{"compound": "ordered ScCd0.5Zn0.5", "space_group": "Fm-3m, no. 225", "method": "DFT-r2SCAN", "density [g/cm³]": 5.49, "energy above competing phases [meV/atom]": 27, "cohesive energy [eV/atom]": 2.99, "states at Fermi level [per eV per atom]": 0.79}